Computed values

* Na2TaNbO6 (space group R3): MACE-MPA-0 (machine-learned potential) cell volume V (hexagonal axes) 372.2 Å³, number of atoms in the cell 30
* Li3La7(BO3)8 (space group P1, triclinic): r²SCAN unit cell volume 498.1 Å³, number of formula units Z 1
* CsCl-type CuZr: PET-OMat-S (machine-learned potential) unit cell volume 34.80 Å³, number of atoms in the cell 2, volume per atom 17.40 Å³
* Ti3TaNb2GeSi2 (space group Amm2, orthorhombic): PET-OMAD-S (machine-learned potential) volume of the unit cell (18 atoms) 282.9 Å³, volume per atom 15.72 Å³
* MgTe (space group P42/mnm): SOGGA cell volume 277.0 Å³, number of atoms in the cell 8, volume per atom 34.63 Å³
* ordered Ga0.8Al0.2Sb (space group Imm2, orthorhombic): DFT-LDA unit-cell volume (20 atoms) 560.0 Å³
* LuYAl6 (space group P4/mmm, tetragonal): r²SCAN unit cell volume 148.5 Å³, number of formula units Z 1
* ZrTe2 (space group P-3m1, trigonal): DFT-LDA unit cell volume 81.98 Å³, number of atoms in the cell 3
* Ca3Mg3In2Ga (space group P-62m, hexagonal): r²SCAN cell volume V (Z = 1) 236.8 Å³, volume per atom 26.31 Å³
* tetragonal SiS2 (space group I-42d): GGA-PBEsol cell volume V 260.0 Å³, number of formula units Z 4, volume per atom 21.66 Å³
* TiAl5 (space group C2/m): r²SCAN conventional cell volume 192.2 Å³, number of atoms in the cell 12
* Hf2Zr2S3Se5 (space group P3m1, trigonal): r²SCAN+D3(BJ) unit cell volume 291.6 Å³, number of formula units Z 1, volume per atom 24.30 Å³
* CaPd9Hg2 (space group I4/mmm): r²SCAN unit cell volume 395.0 Å³, number of atoms in the cell 24
* TiRe (space group Cmmm): GGA-PBE volume of the unit cell (4 atoms) 60.79 Å³, volume per atom 15.20 Å³
* BaSi2 (space group P6/mmm, hexagonal): PET-OMAD-S (machine-learned potential) cell volume V 73.22 Å³, number of atoms in the cell 3
* CsInGe2Br6 (space group R3, rhombohedral): r²SCAN+rVV10 conventional cell volume (hexagonal axes) 1028 Å³, number of atoms in the cell 30, volume per atom 34.25 Å³
* Y2Cu2In (space group P4/mbm, tetragonal): r²SCAN volume of the unit cell (10 atoms) 210.8 Å³
* Ba3Ag2Zn3 (space group Cmcm, orthorhombic): r²SCAN unit cell volume (32 atoms) 985.9 Å³, volume per atom 30.81 Å³
* BiGaF6 (space group R-3, rhombohedral): DFT-LDA volume of the conventional unit cell (hexagonal axes, Z = 3) 320.9 Å³, volume per atom 13.37 Å³
* Nb3WMo (space group C2/m, monoclinic): r²SCAN volume of the conventional unit cell (Z = 4) 339.8 Å³
* CoNi2Ag3Al6 (space group Pm, monoclinic): GGA-PBEsol unit cell volume (Z = 1) 164.5 Å³, volume per atom 13.70 Å³
* PrGaO3 (space group R-3c): r²SCAN cell volume (hexagonal axes) 348.9 Å³, number of formula units Z 6
* NiCrF6 (space group Fm-3m, cubic): r²SCAN cell volume 436.8 Å³, number of formula units Z 4, volume per atom 13.65 Å³
* HfZrRh2P2 (space group R3m, rhombohedral): LAK cell volume V (hexagonal axes) 324.6 Å³, number of formula units Z 3, volume per atom 18.03 Å³